{"compound": "Ni₃Pd", "space_group": "#225", "method": "PBE", "cell volume V [Å³]": 195.7, "number of atoms in the cell": 16}